Simulation summary

Within SCAN, Mg₃Se₂Te (space group I4̄m2) is found to have a unit cell volume (Z = 2) of 341.7 Å³.
Within DFT (r2SCAN), Mg8In3Bi2 (space group Cmmm) is found to have a unit cell volume (Z = 2) of 685.6 Å³.
inverse perovskite Yb₃SnO was studied in DFT (r2SCAN), where its unit cell volume equals 107.8 Å³, its number of formula units Z equals 1 and its volume per atom equals 21.55 Å³.
Within DFT (PBE), wurtzite ZnS (space group P63mc) is found to have a conventional cell volume of 80.92 Å³ and a number of atoms in the cell of 4.
TiGa₂ (space group Cmmm) was studied in r²SCAN+D3(BJ) (remark: doubtful: the cells may differ in a second way, such as a distortion that only some of them made, so their differences needn't come from the stated change), where its cell volume (Z = 2) equals 91.69 Å³ and its volume per atom equals 15.28 Å³.
In (space group I4/mmm) was studied in DFT-LDA, where its conventional cell volume (2 atoms) equals 48.29 Å³.
Within WC, 4H diamond (C) (space group P63/mmc) is found to have a volume of the conventional unit cell of 45.25 Å³, a number of atoms in the cell of 8 and a volume per atom of 5.656 Å³.
PdAu2In (space group P3m1) was studied in WC, where its conventional cell volume equals 71.05 Å³ and its number of atoms in the cell equals 4.
Within HSE06+D3(BJ), MoVS₃Se (space group P3m1) is found to have a unit cell volume (Z = 1) of 102.0 Å³ and a volume per atom of 16.99 Å³.
Within SevenNet-0 (machine-learned potential), SnGeSi2O8 (space group Imm2) is found to have a volume of the unit cell of 229.5 Å³ and a number of formula units Z of 2.
Within DFT-LDA, antifluorite K2Se (space group Fm-3m) is found to have a cell volume of 413.0 Å³ and a number of formula units Z of 4.
Within DFT (r2SCAN), PbCd4Se5 (space group Imm2) is found to have a conventional cell volume of 615.0 Å³ and a number of atoms in the cell of 20.
NaPbCl₃ (space group Pm) was studied in DFT (PBEsol), where its cell volume equals 167.4 Å³ and its number of formula units Z equals 1.
Within SCAN+rVV10, Ta₃In (space group Pm3̄n) is found to have a volume of the unit cell of 145.1 Å³, a number of atoms in the cell of 8 and a volume per atom of 18.14 Å³.
Within DFT (PBEsol), ordered InP₀.₇₅As₀.₂₅ (space group Cm) is found to have a unit-cell volume of 417.2 Å³ and a number of atoms in the cell of 16.
Within r²SCAN+rVV10, KTe₃ (space group C2/m) is found to have a volume of the unit cell of 325.8 Å³, a number of atoms in the cell of 8 and a volume per atom of 40.73 Å³.